PBEsol gives RbMgP<sub>3</sub>O<sub>6</sub> (R3) a unit cell volume (hexagonal axes) of 536.1 Å³ and a number of atoms in the cell of 33. TPSS predicts that TaNbW<sub>2</sub>C<sub>2</sub> (P3m1) has a cell volume V (6 atoms) of 79.08 Å³. PBEsol predicts that Ba2PrSbO6 (Fm-3m) has a cell volume V of 625.1 Å³ and a number of formula units Z of 4. PET-MAD-S 1.6 (machine-learned potential) gives CsK<sub>3</sub>GaI<sub>5</sub> (P1) a unit-cell volume of 464.9 Å³ and a number of atoms in the cell of 10. PET-OMAD-S (machine-learned potential) predicts that TaRu (R-3m) has a cell volume (hexagonal axes) of 94.59 Å³ and a number of atoms in the cell of 6. r²SCAN gives Sc<sub>2</sub>SbTe (Pmmn) a volume of the conventional unit cell (8 atoms) of 207.7 Å³ and a volume per atom of 25.96 Å³. r²SCAN+U gives BeCo<sub>2</sub>O<sub>4</sub> (Fd-3m) a unit cell volume of 452.5 Å³, a number of atoms in the cell of 56 and a volume per atom of 8.080 Å³. r²SCAN+rVV10 gives V<sub>5</sub>Se<sub>8</sub> (C2/m) a unit cell volume of 517.1 Å³ and a number of atoms in the cell of 26.